DFT results

When ZnInAlTe₃Se in P1, no. 1 is calculated with r²SCAN (remark: signs depend on the cell's orientation), the second-harmonic coefficient (d14) is -58.8 pm/V, the second-harmonic coefficient (d32) is 17.0 pm/V, the second-harmonic coefficient (d22) is 6.83 pm/V, the second-harmonic coefficient (d23) is 6.46 pm/V, the second-harmonic coefficient (d12) is -3.73 pm/V and the second-harmonic coefficient (d31) is -3.24 pm/V.

When swedenborgite NaBe₄SbO₇ is calculated with r²SCAN (remark: signs depend on the cell's orientation), the second-harmonic coefficient (d33) is 0.42 pm/V and the second-harmonic coefficient (d31) is -0.21 pm/V.

When Li₂In₂GeS₆ in Cc, no. 9 is calculated with r²SCAN (remark: signs depend on the cell's orientation), the second-harmonic coefficient (d11) is 5.61 pm/V, the second-harmonic coefficient (d33) is -5.07 pm/V, the second-harmonic coefficient (d13) is -4.78 pm/V, the second-harmonic coefficient (d32) is 2.23 pm/V, the second-harmonic coefficient (d31) is 1.77 pm/V and the second-harmonic coefficient (d12) is -1.12 pm/V.

When NH4NaPO3F·H2O in Pc is calculated with r²SCAN (remark: signs depend on the cell's orientation), the second-harmonic coefficient (d11) is 0.65 pm/V, the second-harmonic coefficient (d33) is -0.39 pm/V, the second-harmonic coefficient (d32) is 0.31 pm/V, the second-harmonic coefficient (d13) is 0.06 pm/V, the second-harmonic coefficient (d31) is 0.04 pm/V and the second-harmonic coefficient (d12) is -0.02 pm/V.

We ran r²SCAN on Ba₅As₂O₂ in Ima2, no. 46 (remark: signs depend on the cell's orientation) and found that its second-harmonic coefficient (d33) is 32.8 pm/V, its second-harmonic coefficient (d31) is 12.2 pm/V and its second-harmonic coefficient (d32) is 1.74 pm/V.

When CdZnSe₂ in R3m, no. 160 is calculated with r²SCAN (remark: signs depend on the cell's orientation), the second-harmonic coefficient (d33) is 42.3 pm/V, the second-harmonic coefficient (d22) is -19.5 pm/V and the second-harmonic coefficient (d31) is -11.8 pm/V.

When Ag₂HgSiSe₂S₂ in C2, no. 5 is calculated with r²SCAN (remark: signs depend on the cell's orientation), the second-harmonic coefficient (d23) is -60.2 pm/V, the second-harmonic coefficient (d22) is -59.1 pm/V, the second-harmonic coefficient (d16) is -27.4 pm/V and the second-harmonic coefficient (d14) is -24.3 pm/V.

When GaAlTeO₆ in P4₂nm, no. 102 is calculated with r²SCAN (remark: signs depend on the cell's orientation), the second-harmonic coefficient (d33) is -0.58 pm/V and the second-harmonic coefficient (d31) is 0.34 pm/V.

We ran r²SCAN on 4H-SiC (remark: signs depend on the cell's orientation) and found that its second-harmonic coefficient (d33) is 8.91 pm/V and its second-harmonic coefficient (d31) is -5.76 pm/V.

When SeS2 in C2 is calculated with r²SCAN (remark: signs depend on the cell's orientation), the second-harmonic coefficient (d14) is 10.8 pm/V, the second-harmonic coefficient (d23) is 6.83 pm/V, the second-harmonic coefficient (d22) is 5.30 pm/V and the second-harmonic coefficient (d16) is -0.55 pm/V.

We ran r²SCAN on MgCd₄Te₅ in R3m, no. 160 (remark: signs depend on the cell's orientation) and found that its second-harmonic coefficient (d33) is -52.1 pm/V, its second-harmonic coefficient (d22) is 43.9 pm/V and its second-harmonic coefficient (d31) is 28.8 pm/V.

When Pb₂B₂O₅ in P1, no. 1 is calculated with r²SCAN (remark: signs depend on the cell's orientation), the second-harmonic coefficient (d23) is 0.89 pm/V, the second-harmonic coefficient (d32) is -0.68 pm/V, the second-harmonic coefficient (d11) is -0.54 pm/V and the second-harmonic coefficient (d22) is -0.06 pm/V.

When Ba₂MoO₅ in P1, no. 1 is calculated with r²SCAN (remark: signs depend on the cell's orientation), the second-harmonic coefficient (d13) is 0.88 pm/V, the second-harmonic coefficient (d11) is -0.85 pm/V, the second-harmonic coefficient (d14) is 0.20 pm/V, the second-harmonic coefficient (d33) is 0.07 pm/V, the second-harmonic coefficient (d22) is 0.06 pm/V and the second-harmonic coefficient (d23) is 0.04 pm/V.

We ran r²SCAN on SrMg₂Al₂N₄ in Cm, no. 8 (remark: signs depend on the cell's orientation) and found that its second-harmonic coefficient (d12) is -5.33 pm/V, its second-harmonic coefficient (d11) is 3.28 pm/V, its second-harmonic coefficient (d13) is 3.21 pm/V, its second-harmonic coefficient (d31) is -2.08 pm/V, its second-harmonic coefficient (d33) is -1.09 pm/V and its second-harmonic coefficient (d32) is 0.03 pm/V.

We ran r²SCAN on Ag2CuPO4 in P1 (remark: signs depend on the cell's orientation) and found that its second-harmonic coefficient (d22) is 76.2 pm/V, its second-harmonic coefficient (d11) is -36.2 pm/V, its second-harmonic coefficient (d23) is 33.5 pm/V, its second-harmonic coefficient (d16) is 31.1 pm/V, its second-harmonic coefficient (d31) is -19.9 pm/V and its second-harmonic coefficient (d33) is -19.5 pm/V.

When AlTa3(PO4)6 in R3 is calculated with r²SCAN (remark: signs depend on the cell's orientation), the second-harmonic coefficient (d33) is -1.18 pm/V, the second-harmonic coefficient (d11) is -0.76 pm/V, the second-harmonic coefficient (d22) is 0.66 pm/V and the second-harmonic coefficient (d31) is 0.50 pm/V.